First-principles data

V2Pd3Au3 (space group Fmmm) / r2SCAN+rVV10 / cell volume V 500.4 Å³ / number of atoms in the cell 32 / volume per atom 15.64 Å³
CsCl-type BiTh / SOGGA11 / cell volume V (Z = 1) 57.37 Å³
Mg3Ba3AsP2H3 (space group R3) / HSE06 / cell volume V (hexagonal axes) 775.9 Å³ / number of formula units Z 3
GaCd2AgSe4 (space group I-42m) / vdW-DF3-opt1 / cell volume V 423.0 Å³ / number of formula units Z 2 / volume per atom 26.44 Å³